Computed values

[r²SCAN] Sr2RhZnN (P4/mmm, No. 123): energy above hull (E_hull) = 102 meV atom⁻¹, atomization energy per atom = 3.54 eV/atom, density of states at the Fermi energy = 0.35 per eV per atom, bare linear specific-heat coefficient γb = 4.15 mJ/(mol K²), density = 5.39 g/cm3
[r²SCAN] ordered W2.5Mo0.5Cr2 (P4/mmm, No. 123): energy above hull (E_hull) = 138 meV atom⁻¹, atomization energy per atom = 5.81 eV/atom, density of states at the Fermi energy = 0.48 per eV per atom, bare linear specific-heat coefficient γb = 5.60 mJ/(mol K²), density = 14.41 g/cm3, formation energy with SOC = 0.144 eV/atom
[r²SCAN] Ti6CoGe2 (P-62m): energy above hull (E_hull) = 23 meV atom⁻¹, atomization energy per atom = 5.02 eV/atom, density of states at the Fermi energy = 0.71 per eV per atom, bare linear specific-heat coefficient γb = 15.03 mJ/(mol K²), density = 5.80 g/cm3
[r²SCAN] Sc2RhPt (P4/mmm): energy above hull (E_hull) = 15 meV atom⁻¹, atomization energy per atom = 5.98 eV/atom, density of states at the Fermi energy = 0.48 per eV per atom, bare linear specific-heat coefficient γb = 4.56 mJ/(mol K²), density = 9.40 g/cm3, formation energy with SOC = -1.167 eV/atom
[r²SCAN] Eu4MgTi3O12 (P-1, No. 2): energy above hull (E_hull) = 0.0 meV atom⁻¹, atomization energy per atom = 6.33 eV/atom, density of states at the Fermi energy = 1.01 per eV per atom, bare linear specific-heat coefficient γb = 47.8 mJ/(mol K²), density = 6.84 g/cm3
[r²SCAN] Ca3Ag2AuIn3 (P-62m, No. 189): energy above hull (E_hull) = 27 meV atom⁻¹, atomization energy per atom = 3.04 eV/atom, density of states at the Fermi energy = 0.55 per eV per atom, bare linear specific-heat coefficient γb = 11.61 mJ/(mol K²), density = 6.68 g/cm3, formation energy with SOC = -0.539 eV/atom
[r²SCAN] Eu2CoAl4Ge2 (I4/mmm, No. 139): energy above hull (E_hull) = 0.0 meV atom⁻¹, atomization energy per atom = 4.06 eV/atom, density of states at the Fermi energy = 0.54 per eV per atom, bare linear specific-heat coefficient γb = 11.34 mJ/(mol K²), density = 5.84 g/cm3
[r2SCAN+rVV10] Y3ZnTe2 (Immm): energy above hull (E_hull) = 52 meV atom⁻¹, atomization energy per atom = 4.44 eV/atom, density of states at the Fermi energy = 0.49 per eV per atom, bare linear specific-heat coefficient γb = 6.90 mJ/(mol K²), density = 5.86 g/cm3, formation energy with SOC = -1.148 eV/atom